Task: estimate the r2SCAN+rVV10 result for the BiCuS2 (001) (Pnma)/Cu2ZnGeTe4 (100) (I-4) interface.
Answer: separation work 0.312 J/m2, d_min (film–substrate) 2.26 Å and dipole-induced potential shift at the interface 0.235 eV

Q: What does r2SCAN+rVV10 give for a-Hf0.53La0.38Zr0.09Ox (remark: a learned potential made the glass)?
A: The Cahill minimum lattice thermal conductivity at 300 K is 0.82 W/m-K, the κ_min (Cahill-Pohl, high-T limit) is 0.90 W/m-K, the longitudinal sound velocity is 4.66 km/s and the transverse sound speed cT is 2.36 km/s.

Q: What does r2SCAN give for Ba24MnZr5O36 (11-20) in P-3, no. 147?
A: The surface energy σ is 0.7 J/m2.

Q: What does r2SCAN+rVV10 give for Ag2CuAsS4 (111) in I-42m, no. 121 (remark: may be polar)?
A: The surface energy σ is 0.5 J/m2.